Computed values

At the r2SCAN+rVV10 level, orthorhombic ScAlN2(110) deposited on fcc Al(110) (remark: carriers leaked into the film; this method missed its lab check) shows a normal component of the film's electronic dielectric tensor of 5.37.
At the r2SCAN+rVV10 level, monoclinic Al2O3(100) deposited on fcc Rh(110) (remark: this method missed its lab check) shows a normal component of the film's electronic dielectric tensor of 3.02.
At the r2SCAN+rVV10 level, trigonal Ca(OH)2(0001) deposited on InSe monolayer (remark: this method missed its lab check) shows a normal component of the film's electronic dielectric tensor of 2.49.